Computed values

trigonal AuInSb2 (P3m1, trigonal) was studied in PBE+D3(BJ), where its volume of the conventional unit cell equals 127.1 Å³ and its number of atoms in the cell equals 4. Within DFT-PBEsol, BeTe (F-43m) is found to have a unit-cell volume (8 atoms) of 176.0 Å³. triclinic V2HfPbO8 (P-1, triclinic) was studied in DFT-r2SCAN, where its unit-cell volume equals 590.4 Å³ and its number of formula units Z equals 4. Within DFT-HSE06, MgPd2Ag3 (P6/mmm) is found to have a cell volume V (Z = 1) of 113.5 Å³ and a volume per atom of 18.92 Å³. trigonal PbSbAsO6 (P312, trigonal) was studied in MACE-MPA-0 (machine-learned potential), where its conventional cell volume equals 128.4 Å³ and its number of formula units Z equals 1. Mg5Zn4O9 (P-3m1) was studied in DFT-r2SCAN, where its conventional cell volume equals 170.6 Å³, its number of atoms in the cell equals 18 and its volume per atom equals 9.480 Å³. rhombohedral chromium silicon telluride (CrSiTe3) (R-3, rhombohedral) was studied in r²SCAN+D3(BJ), where its cell volume (hexagonal axes) equals 831.8 Å³ and its number of atoms in the cell equals 30. Si2CO6 (R-3m) was studied in DFT-r2SCAN, where its volume of the conventional unit cell (hexagonal axes, 27 atoms) equals 311.9 Å³ and its volume per atom equals 11.55 Å³. Within DFT-r2SCAN, tetragonal Zn4Pd3Ir (P4/mmm, tetragonal) is found to have a unit cell volume (Z = 1) of 110.3 Å³. Within r²SCAN+rVV10, trigonal CaAs2O6 (P-31m, trigonal) is found to have a volume of the conventional unit cell of 102.3 Å³ and a number of atoms in the cell of 9. Within DFT-r2SCAN, rhombohedral Zr4LaSe8 (R-3m, rhombohedral) is found to have a unit cell volume (hexagonal axes, 39 atoms) of 1060 Å³. Sr4CaTe5 (R-3m) was studied in DFT-PBEsol, where its volume of the unit cell (hexagonal axes) equals 1055 Å³ and its number of formula units Z equals 3. cubic MnCs2Br6 (Fm-3m, cubic) was studied in DFT-HSE06, where its cell volume equals 1305 Å³ and its number of atoms in the cell equals 36. hexagonal MoZnN2 (P63mc, hexagonal) was studied in DFT-HSE06, where its unit cell volume (8 atoms) equals 83.05 Å³. Within optB88-vdW, tetragonal AlCrMo (I4mm, tetragonal) is found to have a unit cell volume (Z = 2) of 84.83 Å³. Within r²SCAN-L, orthorhombic GeS2 (Fdd2) is found to have a conventional cell volume of 1908 Å³ and a number of formula units Z of 24.